Simulation summary

- YCoC2 in Amm2: r²SCAN, at 300 K with vibrations phonon-corrected volume V at room temperature from the r2SCAN meta-GGA 12.06 Å³/atom
- orthorhombic perovskite GdGaO3: r²SCAN, at 300 K with vibrations phonon-corrected volume V at room temperature from the r2SCAN meta-GGA 11.35 Å³/atom
- Mn5Ga2Al in I4/mmm: r²SCAN, at 300 K with vibrations phonon-corrected volume V at room temperature from the r2SCAN meta-GGA 14.36 Å³/atom
- Mg6Ni16Ge7 in Fm-3m: r²SCAN, at 300 K with vibrations phonon-corrected volume V at room temperature from the r2SCAN meta-GGA 13.06 Å³/atom
- MgMn4S5 in I4/mmm: r²SCAN, at 300 K with vibrations phonon-corrected volume V at room temperature from the r2SCAN meta-GGA 17.61 Å³/atom